First-principles data

HSE06 run on LBO (lithium triborate) finished: calculated Eg = 8.35 eV [experiment: band gap 7.78 eV (298 K, direct)]
HSE06 run on Mn2GeO4 (Pnma) finished: ε∞ = 3.52, refractive index = 1.88, optical birefringence = 0.082, optical reflectivity at photon energies below Eg = 0.093, αel = 9.33 Å³ per formula unit [experiment: Mn2GeO4 (high-pressure form, orthorhombic, Pbam): refractive index 2.04 (mean index)]
HSE12s run on Pd3Hg (I4/mmm), on the lattice of Pd3In finished: lowest zone-center optical phonon frequency (negative if imaginary) = 120.8 cm⁻¹
MEAM (force field) run on PdAl₂ (No. 225) finished: lowest zone-center optical phonon frequency (negative if imaginary) = 223.2 cm⁻¹
r²SCAN run on Nb₆O₁₃ (No. 12) finished: K0 = 175 GPa
r2SCAN+rVV10 run on Hf₃SSe₃Te₂ (No. 8) finished: volume per atom = 26.9 A^3/atom
HSE06 run on C₅H₆BrClN₄ (No. 15) finished: calculated Eg = 4.32 eV
r2SCAN+rVV10 shifted to the HSE06 gap run on K4Au2SbAs (Amm2) finished: calculated absorption edge offset above Eg = 0.43 eV, direct absorption edge (α = 10 μm⁻¹) = 2.40 eV, direct absorption coefficient at 589 nm = 1.6 per μm, photovoltaic efficiency limit of a 0.5 μm film from direct optical transitions = 20.3 %